* Mg$_{2}$Rh$_{3}$Al$_{5}$ (C2/c, #15): r2SCAN density of electronic states at ε$_{F}$ 0.36 per eV per atom
* Nb2CrCo3 (R-3m): r2SCAN density of electronic states at ε$_{F}$ 0.96 per eV per atom
* Mg$_{8}$RuPd$_{2}$ (Immm, #71): r2SCAN density of electronic states at ε$_{F}$ 0.41 per eV per atom
* Pd9BiSb2 (P4/mmm): r2SCAN density of electronic states at ε$_{F}$ 0.90 per eV per atom
* Y$_{4}$InN$_{2}$S (P$\bar{6}$m2, #187): r2SCAN density of electronic states at ε$_{F}$ 0.41 per eV per atom
* MgCuIn$_{4}$ (I4/mcm, #140): r2SCAN density of electronic states at ε$_{F}$ 0.32 per eV per atom
* IrCuIn$_{4}$ (P4/mmm, #123): r2SCAN density of electronic states at ε$_{F}$ 0.46 per eV per atom
* Ca$_{2}$UPuN$_{4}$ (P2/m, #10): r2SCAN density of electronic states at ε$_{F}$ 0.19 per eV per atom
* MgIn$_{5}$Te$_{8}$ (C2, #5): r2SCAN+rVV10 density of electronic states at ε$_{F}$ 0.28 per eV per atom
* Ti$_{6}$NbGa$_{5}$ (Immm, #71): r2SCAN density of electronic states at ε$_{F}$ 0.66 per eV per atom
* Zr$_{5}$NiSb$_{9}$ (P4/n, #85): r2SCAN density of electronic states at ε$_{F}$ 0.39 per eV per atom
* Ca$_{3}$Y$_{2}$ScSe$_{6}$ (C2/m, #12): r2SCAN density of electronic states at ε$_{F}$ 0.41 per eV per atom
* Ti$_{2}$N$_{2}$F (I4/mmm, #139): r2SCAN density of electronic states at ε$_{F}$ 0.39 per eV per atom
* Mg$_{8}$RuAg$_{2}$ (Immm, #71): r2SCAN density of electronic states at ε$_{F}$ 0.34 per eV per atom
* YScMg$_{4}$ (F$\bar{4}$3m, #216): r2SCAN density of electronic states at ε$_{F}$ 1.00 per eV per atom
* MoCr$_{2}$PtN (P4/mmm, #123): r2SCAN density of electronic states at ε$_{F}$ 0.60 per eV per atom
* Y$_{6}$Ge$_{2}$BiSe$_{3}$ (C2/m, #12): r2SCAN+rVV10 density of electronic states at ε$_{F}$ 0.19 per eV per atom
* Ba$_{2}$MgTaO$_{6}$ (Fm$\bar{3}$m, #225): r2SCAN density of electronic states at ε$_{F}$ 0.48 per eV per atom
* Zr2Pd9Te (P4/mmm): r2SCAN density of electronic states at ε$_{F}$ 0.47 per eV per atom
* Pt$_{2}$Cu$_{2}$Au$_{3}$ (P$\bar{1}$, #2): r2SCAN density of electronic states at ε$_{F}$ 0.33 per eV per atom
* Sc$_{4}$RhPd$_{5}$ (C2/m, #12): r2SCAN density of electronic states at ε$_{F}$ 0.44 per eV per atom
* Sc$_{2}$GaGe (P2$_{1}$/m, #11): r2SCAN density of electronic states at ε$_{F}$ 0.62 per eV per atom
* YCoSn$_{2}$ (Immm, #71): r2SCAN density of electronic states at ε$_{F}$ 0.41 per eV per atom
* SrIrAl$_{4}$Si$_{2}$ (P4/mmm, #123): r2SCAN density of electronic states at ε$_{F}$ 0.22 per eV per atom